[r2SCAN+U+rVV10] Mn(SO4)2 (space group C2/m), at 300 K: 3rd-order/2nd-order force ratio in percent for thermal displacements with classical statistics = 14
[r2SCAN+rVV10] BaAl4Se7 (space group Pc), at a temperature of 300 K: 3rd-order/2nd-order force ratio in percent for thermal displacements with classical statistics = 17, Γ_4ph as a percentage of Γ_total for heat-carrying phonons = 18, coherence contribution to lattice thermal conductivity in percent = 43
[r2SCAN meta-GGA] Sc2Se2S (space group Immm), at a temperature of 300 K: 3rd-order/2nd-order force ratio in percent for thermal displacements with classical statistics = 18, Γ_4ph as a percentage of Γ_total for heat-carrying phonons = 7, coherence contribution to lattice thermal conductivity in percent = 2
[r2SCAN meta-GGA] Ba2MoO5 (space group Pna21), at a temperature of 600 K: 3rd-order/2nd-order force ratio in percent for thermal displacements with classical statistics = 22, Γ_4ph as a percentage of Γ_total for heat-carrying phonons = 13, coherence contribution to lattice thermal conductivity in percent = 52
[r2SCAN meta-GGA] ScAlN2 (space group Pmc21), at a temperature of 300 K: 3rd-order/2nd-order force ratio in percent for thermal displacements with classical statistics = 14, Γ_4ph as a percentage of Γ_total for heat-carrying phonons = 3, coherence contribution to lattice thermal conductivity in percent = 0.00
[r2SCAN meta-GGA] α-Mg4B2S6O25, at a temperature of 600 K: 3rd-order/2nd-order force ratio in percent for thermal displacements with classical statistics = 18
[r2SCAN+rVV10] In2SnS (space group I-42d), at a temperature of 600 K: 3rd-order/2nd-order force ratio in percent for thermal displacements with classical statistics = 30, Γ_4ph as a percentage of Γ_total for heat-carrying phonons = 33, coherence contribution to lattice thermal conductivity in percent = 6
[r2SCAN+rVV10] ScSiSe3 (space group R-3), at a temperature of 300 K: 3rd-order/2nd-order force ratio in percent for thermal displacements with classical statistics = 17, Γ_4ph as a percentage of Γ_total for heat-carrying phonons = 5, coherence contribution to lattice thermal conductivity in percent = 2